Simulation summary

According to SevenNet-l3i5 (machine-learned potential), AuPd (R-3m) has a unit cell volume (hexagonal axes, Z = 3) of 100.6 Å³.

According to DFT (PBEsol), ScLaRb2S4 (P-3m1) has a cell volume V of 213.0 Å³ and a number of formula units Z of 1.

According to PET-OMat-S (machine-learned potential), PbTi3 (Cmcm) has a cell volume (Z = 4) of 298.6 Å³ and a volume per atom of 18.66 Å³.

According to r2SCAN meta-GGA, Ir3RhSi4 (Pm) has a conventional cell volume (Z = 1) of 111.8 Å³.

At the optB86b-vdW level, ordered Si0.125Ge0.875 (P-4m2) shows a volume of the unit cell of 187.3 Å³, a number of atoms in the cell of 8 and a volume per atom of 23.41 Å³.

According to r²SCAN+rVV10, La2SF4 (R-3m) has a volume of the unit cell (hexagonal axes, Z = 3) of 335.8 Å³.

At the PBEsol+D3(BJ) level, AuCN (P6mm) (remark: doubtful: it relaxed to a cell whose proportions differ from the given one's by over 8%) shows a unit cell volume (Z = 1) of 45.49 Å³.

According to r²SCAN+rVV10, hexagonal GaS has a unit cell volume of 172.2 Å³ and a number of formula units Z of 4.

According to PET-OMat-S+D3(BJ) (machine-learned potential), beta-BiI has a volume of the unit cell (Z = 8) of 629.5 Å³.

According to rev-vdW-DF2, OF2 (Pnma) has a cell volume (12 atoms) of 181.9 Å³.

According to r²SCAN+U, Fe4Li5Si6O20 (P1) has a unit cell volume (Z = 1) of 417.2 Å³.

At the GFN1-xTB (tight binding) level, zinc-blende BeSe shows a cell volume (8 atoms) of 136.1 Å³ and a volume per atom of 17.01 Å³.

At the r2SCAN meta-GGA level, Au2Cu (I4/mmm) shows a cell volume of 93.42 Å³, a number of atoms in the cell of 6 and a volume per atom of 15.57 Å³.

At the PET-MAD-S 1.6+D3(BJ) (machine-learned potential) level, AlB3As4 (Imm2) (remark: doubtful: it relaxed to a cell whose proportions differ from the given one's by over 8%) shows a volume of the conventional unit cell (16 atoms) of 331.7 Å³ and a volume per atom of 20.73 Å³.

According to CAM-B3LYP, NaO (P-6m2) has a unit cell volume (4 atoms) of 49.66 Å³ and a volume per atom of 12.41 Å³.

At the PET-OMat-S (machine-learned potential) level, CuAgI2 (R-3m) shows a volume of the conventional unit cell (hexagonal axes) of 312.9 Å³, a number of formula units Z of 3 and a volume per atom of 26.07 Å³.

According to PET-MAD-S 1.6 (machine-learned potential), BeHgC2N4 (C222) has a conventional cell volume of 205.5 Å³ and a number of formula units Z of 2.

At the r²SCAN+rVV10 level, InNi3Al2 (R-3m) shows a unit cell volume (hexagonal axes) of 248.1 Å³ and a number of formula units Z of 3.

According to r²SCAN+rVV10, InLuNa2O4 (R-3m) has a unit cell volume (hexagonal axes, 24 atoms) of 301.2 Å³.

According to r²SCAN+rVV10, InCuCdMgSe4 (Cm) has a cell volume V (Z = 2) of 410.9 Å³ and a volume per atom of 25.68 Å³.

At the r²SCAN+rVV10 level, Bi2NiO4 (P21/c) shows a cell volume of 416.6 Å³ and a number of formula units Z of 4.

At the r2SCAN meta-GGA level, AlNbHf2 (Cmcm) shows a unit-cell volume (Z = 4) of 308.6 Å³ and a volume per atom of 19.29 Å³.

At the r2SCAN meta-GGA level, Co2AgAl2 (Cm) (remark: doubtful) shows a unit cell volume of 135.9 Å³, a number of formula units Z of 2 and a volume per atom of 13.59 Å³.

At the HSE06 hybrid DFT level, Ba2GeP2 (P2_1/c) shows a unit-cell volume of 595.4 Å³ and a number of atoms in the cell of 20.

At the r²SCAN+rVV10 level, UNI2 (Immm) shows a cell volume (8 atoms) of 259.3 Å³.

According to r2SCAN meta-GGA, Co2Si (P6_3/mmc) has a unit-cell volume (6 atoms) of 61.99 Å³.

According to r2SCAN meta-GGA, GaAgS2 (P3m1) has a volume of the unit cell (4 atoms) of 75.68 Å³.

According to r²SCAN+rVV10, ScHfO2 (P63/mmc) has a unit cell volume (Z = 2) of 90.21 Å³.

According to r2SCAN meta-GGA, ZrS2 (Pca2_1) has a unit cell volume (Z = 4) of 242.6 Å³.

According to DFT (PBEsol), AlAgSb4O12 (P2/m) has a unit cell volume of 213.9 Å³ and a number of atoms in the cell of 18.

According to rev-vdW-DF2, ZrGe2S3Se3 (Cm) has a unit cell volume (18 atoms) of 407.7 Å³.

At the r²SCAN+U level, Ba2GeMoO6 (Fm-3m) shows a unit cell volume (40 atoms) of 512.4 Å³.